Simulation summary

compound & symmetry & method & result \\
\hline
Rb$_2$K$_2$Hg$_2$O & C2/m & DFT-r2SCAN & formation energy relative to the convex hull 60 meV per atom; cohesive energy per atom 1.58 eV per atom; density of states at the Fermi level 0.28 per eV per atom; unenhanced Sommerfeld coefficient γ 4.55 mJ/(mol K²); calculated density 4.44 g cm⁻³; formation energy with SOC -0.591 eV per atom \\
BaSrCuGe3 & Fmmm & DFT-r2SCAN & formation energy relative to the convex hull 17 meV per atom; cohesive energy per atom 3.82 eV per atom; density of states at the Fermi level 0.18 per eV per atom; unenhanced Sommerfeld coefficient γ 2.46 mJ/(mol K²); calculated density 5.53 g cm⁻³ \\